Simulation summary

r2SCAN+rVV10 predicts that Sc4Se3S2 (space group C2/m) has a spin polarisation of the current, negative for the minority spin of 0.00 %, a root-mean-square Fermi velocity of 4.87 10⁵ m/s, a lowest plasma frequency of any direction of 3.08 eV, a resistivity times mean free path of 19.2 10⁻¹⁶ Ω m², a resistivity times mean free path, along the best axis of 14.4 10⁻¹⁶ Ω m² and a resistivity times mean free path, along the worst axis of 24.7 10⁻¹⁶ Ω m².
r2SCAN with HSE06 band edges gives a nitrogen interstitial in Ca3Ga2N4 (space group C2/c) (in the growth that favours it most) a formation energy with Fermi level at valence band top (charge +3) of 1.89 eV, a formation energy with Fermi level at valence band top (charge +2) of 1.80 eV, a formation energy with Fermi level at valence band top (charge 0) of 2.78 eV, a formation energy with Fermi level at valence band top (charge -2) of 8.17 eV and a formation energy with Fermi level at valence band top (charge -3) of 11.59 eV.
r²SCAN gives a sodium–sodium defect pair (Na_Mg–Na_Mg) in rocksalt magnesium monoxide a binding energy (positive if they attract) (Na_Mg(-1) + Na_Mg(-1) → Na_Mg–Na_Mg(-2)) of -0.42 eV.
r2SCAN+rVV10 predicts that Al4CO4 (010) with a cubic CdS (100) overlayer has a work of separation of 1.25 J/m², a shortest distance across of 1.89 Å and an interface dipole of 0.743 eV.
r2SCAN+rVV10 predicts that CrSi2 (10-10) with a SiB3 (010) overlayer has a shortest distance across of 2.10 Å.
HSE gives BaLaAlO4 (space group P212121) a calculated least direct gap of 6.12 eV.
HSE gives Li4MnNbW2O12 (space group P1) a calculated band gap with spin-orbit coupling of 2.12 eV.
r²SCAN predicts that InAl2N3 (space group Cc) (at 300 K) has a frequency below which heat is carried (50%) of 76 cm-1 and a frequency below which heat is carried (90%) of 247 cm-1.
r²SCAN predicts that NiAsTe (space group P21/c) has a formation energy of -0.20 eV per atom.
r2SCAN+rVV10 gives the (010) surface plane of EuUI6 (space group C2/c) (terminated by 2 I, with EuUI4 beneath) a moment within spheres of topmost atoms (Eu) of 6.82 μB and a moment within spheres of topmost atoms (U) of 2.03 μB.
r2SCAN+rVV10 predicts that C4H7N8NaO3 (space group P-1) has a bulk over shear modulus of 2.45, a longitudinal sound speed of 4.75 km/s, a transverse sound speed of 2.44 km/s, a mean sound speed of 2.73 km/s, a Debye temperature of 386 K and a minimum lattice thermal conductivity of 1.2 W/(m K).
BEEF-vdW predicts that ordered Cd0.4Hg0.4Zn0.2Se (space group R3m) has a lowest optical phonon at the zone centre (negative if imaginary) of 15.38 cm⁻¹.
r²SCAN gives Cu6Zn5Al (space group Cmmm) a unscreened plasma energy of free electrons of 8.81 eV, a least unscreened plasma energy over polarisations of 8.61 eV, a lowest plasmon of 2.22 eV, a width of clear window above plasmon of 0.00 eV, a plasmonic quality −ε1/ε2 at 633 nm of 4.4 and a sunlight absorbed by an opaque piece of 21 %.
r2SCAN+U gives Ca2BiFeO6 (space group C2/m) a mean Bader charge (Ca) of 1.62 e, a mean Bader charge (Bi) of 2.57 e, a mean Bader charge (Fe) of 1.96 e and a mean Bader charge (O) of -1.29 e.
GGA-PBEsol predicts that BeCdHg2Te4 (space group P-42m) has an elastic Debye temperature of 170.2 K.
r²SCAN predicts that lanthanum orthotantalate (space group C2/c) has an electron mass (at 5° from c) of 1.1 m_e, an electron mass (along b) of 1.9 m_e and an electron mass (at 5° from the normal to the bc plane) of 2.1 m_e.
r2SCAN+rVV10 gives NH4CsI2 (space group I41/amd) an energy above hull of 36 meV/atom, a cohesive energy of 3.02 eV/atom, a density of 3.25 g/cm³ and a formation energy with spin-orbit coupling of -0.783 eV/atom.
r²SCAN predicts that Sr2Rh5B4 (space group Fmmm) has a calculated band gap of 0.00 eV.
HSE predicts that PuPd3C (space group Pm-3m) has a magnetic moment of 1.02 μB per atom.
r2SCAN+rVV10 with HSE06 band edges predicts that S on Se's site in InSbSe (space group Cm) (site 2a at 0.42 0 0.74, in the growth that favours it most) has a formation energy with Fermi level at valence band top (charge 0) of 0.07 eV.
r²SCAN predicts that YAgAl (space group C2/m) has an interband ε2 (0.5 eV) of 59, an interband ε2 (0.75 eV) of 45, an interband ε2 (1 eV) of 40, an interband ε2 (1.25 eV) of 28, an interband ε2 (1.5 eV) of 20 and an interband ε2 (2 eV) of 12.
Boltzmann equation in PET-MAD, on a structure that the potential relaxed and DFT didn't predicts that BaCa2Sn3Te3O18 (space group P312) (temperature: 300) has a share of the lattice thermal conductivity that is tunnelling between modes at 300 K by the Boltzmann equation in a learned potential of 3.82 %, a share of the heat-carrying phonons' scattering that is by four-phonon collisions at 300 K by the Boltzmann equation in a learned potential of 3.7 %, a free path beyond which half of the heat is carried at 300 K by the Boltzmann equation in a learned potential of 36.3 nm, a lattice thermal conductivity along a at 300 K by the Boltzmann equation in a learned potential of 8.19 W/(m K), a lattice thermal conductivity along b at 300 K by the Boltzmann equation in a learned potential of 8.19 W/(m K) and a lattice thermal conductivity along c at 300 K by the Boltzmann equation in a learned potential of 2.30 W/(m K).
GGA-PBEsol gives Hf2Si (space group I4/mcm) (-1% uniaxial strain along [110]) a lowest optical phonon at the zone centre (negative if imaginary) of 107.2 cm⁻¹.
r2SCAN+rVV10 gives BiAs3S6 (space group P21/m) a field gradient Vzz (Bi) of 16.2 ×10²¹ V/m², a field gradient's asymmetry (Bi) of 0.60, a quadrupole coupling size (Bi) of 166 MHz and a highest NQR line (Bi) of 26.8 MHz.